formula; symmetry; method; result
SrAg3Bi2; C2/m; r2SCAN+rVV10; "average Bader charge of Sr 1.39 e; average Bader charge of Ag -0.16 e; average Bader charge of Bi -0.45 e"
Li4Cr2(HPO4)3(PO4); P1; r2SCAN+U; "average Bader charge of Li 0.91 e; average Bader charge of Cr 1.80 e; average Bader charge of H 0.66 e; average Bader charge of P 3.88 e; average Bader charge of O -1.55 e"
Sc3Zr3RuBi2; P-62m; r²SCAN; "average Bader charge of Sc 1.37 e; average Bader charge of Zr 0.90 e; average Bader charge of Ru -3.03 e; average Bader charge of Bi -1.88 e"
SrCu2AlSe4; I-42m; r²SCAN; "average Bader charge of Sr 1.54 e; average Bader charge of Cu 0.49 e; average Bader charge of Al 2.23 e; average Bader charge of Se -1.19 e"
Ba3SrMo2O9; P-3m1; r2SCAN+U; "average Bader charge of Ba 1.59 e; average Bader charge of Sr 1.58 e; average Bader charge of Mo 2.61 e; average Bader charge of O -1.29 e"
Ba5P8; C2/m; r2SCAN+rVV10; "average Bader charge of Ba 1.35 e; average Bader charge of P -0.84 e"
La2Au3GaGe4; P-4m2; r²SCAN; "average Bader charge of La 1.62 e; average Bader charge of Au -1.00 e; average Bader charge of Ga 0.00 e; average Bader charge of Ge -0.06 e"
Sc2(HPO3)3; P63/m; r²SCAN; "average Bader charge of Sc 2.21 e; average Bader charge of H -0.59 e; average Bader charge of P 3.70 e; average Bader charge of O -1.53 e"
CaSn3I8; R-3m; r2SCAN+rVV10; "average Bader charge of Ca 1.52 e; average Bader charge of Sn 0.96 e; average Bader charge of I -0.55 e"
Sr3Pd5Al6; Pmmn; r²SCAN; "average Bader charge of Sr 1.37 e; average Bader charge of Pd -2.29 e; average Bader charge of Al 1.23 e"
Ag2Au5Zn5; C2/m; r²SCAN; "average Bader charge of Ag 0.07 e; average Bader charge of Au -0.55 e; average Bader charge of Zn 0.52 e"
CaMg4In2; P42/mnm; r²SCAN; "average Bader charge of Ca 1.39 e; average Bader charge of Mg 1.14 e; average Bader charge of In -2.98 e"